DFT results

[r²SCAN] GaSnO(BO3) in Pnma: bulk modulus = 89 GPa
[r²SCAN+rVV10] CsLiGd2S4 in Cmcm, 155Gd Mössbauer spectrum: isomer shift against a source in SmPd3 (Gd) = 0.52 mm/s, quadrupole coupling (Gd) = 1.75 mm/s, field gradient Vzz (Gd) = 3.99 ×10²¹ V/m², field gradient's asymmetry (Gd) = 0.64
[r²SCAN+U] VP4O12 in P2_1: Curie Weiss temperature = -2.9 K
[r²SCAN+rVV10] La4Bi3 in I-43d: volume = 34.2 Å³ per atom
[r²SCAN] CrBON in Pmc2_1: electron mass (along a) = 1.6 m_e, electron mass (along c) = 8.2 m_e, electron mass (along b) = 10 m_e
[r²SCAN] intermetallic ZrPdSn in F-43m: electron Frohlich coupling = 0.179, electron polaron binding = 4.8 meV, electron polaron mass = 0.59 m_e, hole Frohlich coupling = 0.214, hole polaron binding = 5.7 meV, hole polaron mass = 0.90 m_e
[r²SCAN+rVV10] CaSb6S8I4 in P-1, 121Sb Mössbauer spectroscopy: mean isomer shift against InSb = -5.77 mm/s
[r²SCAN] strontium calcium cadmium selenide SrCa4CdSe6 in C2/m, under biaxial strain of -2.4% in the (010) plane: lowest optical phonon at the zone centre (negative if imaginary) = 51.66 cm⁻¹, mean electronic relative permittivity = 5.548, long-wavelength refractive index (mean over directions) = 2.356